First-principles data

[DFT-r2SCAN] Hg2GeTe4 (I-4): E_form = -0.15 eV per atom
[DFT-HSE06] HfSiCSn (R3m): E_form = 0.56 eV per atom
[PET-OMat-S (machine-learned potential)] In4Ti3ZrSc4 (C2/m): E_form = -0.25 eV per atom
[DFT-PBEsol] RhLu3O (R-3c): E_form = -1.54 eV per atom
[r2SCAN+rVV10] ZrS2I2 (P-1): E_form = -1.11 eV per atom
[DFT-r2SCAN] Pd6Mn3Mg (P-1): E_form = -0.52 eV per atom
[DFT-HSE06] AlPt2Mg (P4/mmm) (remark: doubtful: it includes the strain energy of another functional's geometry): E_form = -1.12 eV per atom
[DFT-r2SCAN] GaPtNiMn (F-43m): E_form = -0.51 eV per atom